Simulation summary

- monoclinic SrTaP2O8 (C2/m, No. 12): HSE06 cell volume V (Z = 2) 331.0 Å³
- YNiO3 (R-3c): PET-OMat-S (machine-learned potential) cell volume V (hexagonal axes, Z = 6) 324.0 Å³
- ZrIr2Zn (P4/mmm): HSE06 cell volume V 61.72 Å³, number of atoms in the cell 4
- Sc2In (P63/mmc): r2SCAN cell volume V (6 atoms) 138.1 Å³, volume per atom 23.02 Å³
- orthorhombic LaPdHgGa2 (F222, No. 22): r2SCAN cell volume V (Z = 4) 419.4 Å³
- high-temperature clinoenstatite (MgSiO3) (C2/c, No. 15): PBE cell volume V 444.7 Å³, number of formula units Z 8
- trigonal SF6 (P-3m1, No. 164): r²SCAN+rVV10 cell volume V 249.3 Å³, number of atoms in the cell 21
- trigonal Zn2STe (P3m1, No. 156): Stillinger-Weber (force field) cell volume V 192.9 Å³, number of formula units Z 2
- hexagonal MnRhGe (P-62m, No. 189): PBEsol cell volume V 128.4 Å³, number of formula units Z 3
- In36RuTe17Se18 (Cm): r²SCAN+rVV10 cell volume V 4576 Å³, number of formula units Z 2
- monoclinic YAl3PN3 (Cm, No. 8): MACE-MPA-0 (machine-learned potential) cell volume V 225.6 Å³, number of formula units Z 2
- tetragonal Ag2ZnP2O7 (P42/mnm, No. 136): r2SCAN cell volume V 628.3 Å³, number of atoms in the cell 48
- rhombohedral VNb5N6 (R32, No. 155): PBEsol cell volume V (hexagonal axes) 371.0 Å³, number of formula units Z 3, volume per atom 10.31 Å³
- trigonal Zr3Se5Te (P3m1, No. 156): r²SCAN+rVV10 cell volume V (Z = 1) 238.4 Å³, volume per atom 26.49 Å³
- orthorhombic IrPtO4 (Cmmm, No. 65): PBE cell volume V (Z = 2) 133.4 Å³
- rhombohedral Ga4AlPSb4 (R3m, No. 160): HISS cell volume V (hexagonal axes) 802.1 Å³, number of formula units Z 3